DFT-r2SCAN gives Pd2AgAu (R3m) a unscreened plasma energy of free electrons of 5.55 eV, a least unscreened plasma energy over polarisations of 4.77 eV, a plasmonic quality −ε1/ε2 at 633 nm of 0.78, a sunlight absorbed by an opaque piece of 30 %, a daylight through a 10 nm film of 29 % and a width of hyperbolic range of 0.00 eV.
DFT-r2SCAN gives cubic ordered Zr0.5Ti0.5Ni2 (F-43m) a unscreened plasma energy of free electrons of 3.06 eV, a lowest plasmon of 10.12 eV, a plasmonic quality −ε1/ε2 at 633 nm of 0.51, a sunlight absorbed by an opaque piece of 34 %, a daylight through a 10 nm film of 21 % and a mean interband ε2 from 800 to 2500 nm of 61.
DFT-r2SCAN predicts that SrLaPt2In4 (Amm2) has a unscreened plasma energy of free electrons of 3.64 eV, a least unscreened plasma energy over polarisations of 3.46 eV, a lowest plasmon of 12.01 eV, a sunlight absorbed by an opaque piece of 43 %, a daylight through a 10 nm film of 22 % and a width of hyperbolic range of 0.00 eV.
DFT-r2SCAN gives orthorhombic Pd5Ag (Cmmm) a unscreened plasma energy of free electrons of 5.51 eV, a least unscreened plasma energy over polarisations of 5.21 eV, a lowest plasmon of 7.47 eV, a plasmonic quality −ε1/ε2 at 633 nm of 0.73, a sunlight absorbed by an opaque piece of 28 % and a daylight through a 10 nm film of 24 %.
DFT-r2SCAN gives TaMnNiPt (Pmmm) a unscreened plasma energy of free electrons of 4.03 eV, a least unscreened plasma energy over polarisations of 3.76 eV, a lowest plasmon of 15.20 eV, a sunlight absorbed by an opaque piece of 42 %, a daylight through a 10 nm film of 14 % and a width of hyperbolic range of 0.00 eV.
DFT-r2SCAN predicts that tetragonal YRu2Sb2 (I4/mmm) has a unscreened plasma energy of free electrons of 3.77 eV, a least unscreened plasma energy over polarisations of 3.05 eV, a lowest plasmon of 16.98 eV, a sunlight absorbed by an opaque piece of 50 %, a daylight through a 10 nm film of 31 % and a width of hyperbolic range of 0.00 eV.
DFT-r2SCAN predicts that rhombohedral Au (R-3m) has a unscreened plasma energy of free electrons of 8.99 eV, a least unscreened plasma energy over polarisations of 8.88 eV, a plasmonic quality −ε1/ε2 at 633 nm of 2.8, a sunlight absorbed by an opaque piece of 21 %, a daylight through a 10 nm film of 49 % and a mean interband ε2 from 800 to 2500 nm of 2.5. In experiments on Au (Fm-3m), the plasma energy is 8.83 eV (optical constants).
DFT-r2SCAN predicts that tetragonal CoPd4Cu (P4/mmm) has a unscreened plasma energy of free electrons of 6.26 eV, a least unscreened plasma energy over polarisations of 5.10 eV, a lowest plasmon of 7.89 eV, a plasmonic quality −ε1/ε2 at 633 nm of 0.80, a sunlight absorbed by an opaque piece of 28 % and a daylight through a 10 nm film of 24 %.